Simulation summary

FeAsS (P21/c), at 600 K / DFT (r2SCAN) / frequency below which phonons contribute 50% of κL in 100 nm grains 128 cm⁻¹ / frequency below which phonons contribute 90% of κL in 100 nm grains 246 cm⁻¹
InCrCl6 (C2), T = 600 K / r²SCAN+U+rVV10 / frequency below which phonons contribute 50% of κL in 100 nm grains 43 cm⁻¹ / frequency below which phonons contribute 90% of κL in 100 nm grains 90 cm⁻¹